{"formula": "O4Pb3Sr", "sg": "Cmmm", "xc": "MS0", "unit cell volume (Z = 2) [Å³]": 282.3}
{"formula": "AlCo2La", "sg": "R-3m", "xc": "HSE", "unit cell volume (hexagonal axes) [Å³]": 250.5, "number of formula units Z": 3}
{"formula": "MnPtSb", "sg": "P4/nmm", "xc": "PET-OMat-S (machine-learned potential)", "unit cell volume [Å³]": 123.5, "number of atoms in the cell": 6}
{"formula": "SSb2SeTe", "sg": "C2/m", "xc": "PET-OMat-S+D3(BJ) (machine-learned potential)", "unit cell volume [Å³]": 549.4, "number of atoms in the cell": 20}
{"formula": "CdHg2S2Se", "sg": "R3m", "xc": "GAM", "unit cell volume (hexagonal axes) [Å³]": 526.9, "number of atoms in the cell": 18}
{"formula": "Cu2HfSc3", "sg": "P4/mmm", "xc": "HSE", "unit cell volume [Å³]": 116.8, "number of atoms in the cell": 6}
{"formula": "Ba3Mg4O7", "sg": "Immm", "xc": "r²SCAN", "unit cell volume (28 atoms) [Å³]": 467.5, "volume per atom [Å³]": 16.70}
{"formula": "hafnium(IV) telluride (HfTe2)", "sg": "P-3m1", "xc": "PBE+D3(BJ)", "unit cell volume [Å³]": 85.63, "number of atoms in the cell": 3, "volume per atom [Å³]": 28.54}
{"formula": "tetragonal PbTiO3", "sg": "P4mm", "xc": "CHGNet 0.3.0 (machine-learned potential)", "unit cell volume (5 atoms) [Å³]": 72.45, "volume per atom [Å³]": 14.49}
{"formula": "Al2Au2Sr", "sg": "I4/mmm", "xc": "r²SCAN", "unit cell volume [Å³]": 214.6, "number of atoms in the cell": 10}
{"formula": "AuIInN", "sg": "R3m", "xc": "DFT-LDA", "unit cell volume (hexagonal axes) [Å³]": 245.1, "number of formula units Z": 3}
{"formula": "GaIn3O6", "sg": "R32", "xc": "PET-OMat-S (machine-learned potential)", "unit cell volume (hexagonal axes, 60 atoms) [Å³]": 746.3}